{"formula": "GeSi2C2Sn", "sg": "P3m1, no. 156", "xc": "LDA", "volume of the conventional unit cell [Å³]": 89.30, "number of formula units Z": 1}
{"formula": "monoclinic GaTe", "sg": "C2/m", "xc": "r²SCAN", "unit cell volume (Z = 12) [Å³]": 771.4}
{"formula": "Co2SiGe", "sg": "P4/mmm, no. 123", "xc": "PET-OMat-S (machine-learned potential)", "cell volume [Å³]": 46.62, "number of formula units Z": 1, "volume per atom [Å³]": 11.66}
{"formula": "Ag4BrCl2F", "sg": "Pmn21", "xc": "r2SCAN+rVV10", "unit cell volume [Å³]": 336.0, "number of formula units Z": 2}
{"formula": "Al2IClBr4", "sg": "P1", "xc": "r2SCAN+D3(BJ)", "unit cell volume [Å³]": 225.9, "number of formula units Z": 1}
{"formula": "TlPbZrNbO6", "sg": "R3m", "xc": "r²SCAN", "unit cell volume (hexagonal axes) [Å³]": 424.2, "number of formula units Z": 3, "volume per atom [Å³]": 14.14}
{"formula": "HoPt3", "sg": "Pm-3m, no. 221", "xc": "r2SCAN+D3", "cell volume V [Å³]": 66.68, "number of formula units Z": 1}
{"formula": "Cs2PbBiAs", "sg": "C2/m", "xc": "r²SCAN", "cell volume V (20 atoms) [Å³]": 938.6, "volume per atom [Å³]": 46.93}
{"formula": "CaMgSn", "sg": "P4/nmm, no. 129", "xc": "r²SCAN", "conventional cell volume [Å³]": 164.8, "number of formula units Z": 2}
{"formula": "Mo3Rh4Co", "sg": "Cmm2, no. 35", "xc": "GGA-PBEsol", "unit cell volume [Å³]": 220.7, "number of atoms in the cell": 16, "volume per atom [Å³]": 13.79}
{"formula": "SrGaGeH", "sg": "P3m1, no. 156", "xc": "GGA-PBEsol", "unit cell volume [Å³]": 75.17, "number of atoms in the cell": 4}
{"formula": "ordered Hg0.5Zn0.5Te", "sg": "R3m, no. 160", "xc": "Stillinger-Weber (force field)", "conventional cell volume (hexagonal axes) [Å³]": 370.6, "number of atoms in the cell": 12, "volume per atom [Å³]": 30.89}
{"formula": "Ru2CuCo2", "sg": "Cm, no. 8", "xc": "GGA-PBEsol", "unit cell volume [Å³]": 119.0, "number of atoms in the cell": 10}
{"formula": "La2GaAl2Ge", "sg": "P-6m2, no. 187", "xc": "r²SCAN", "volume of the conventional unit cell [Å³]": 144.4, "number of formula units Z": 1}
{"formula": "CuSbH4", "sg": "Cmmm, no. 65", "xc": "LDA", "volume of the conventional unit cell (12 atoms) [Å³]": 120.8}
{"formula": "ScZr2Si", "sg": "I-4m2, no. 119", "xc": "r²SCAN", "unit cell volume (8 atoms) [Å³]": 160.0}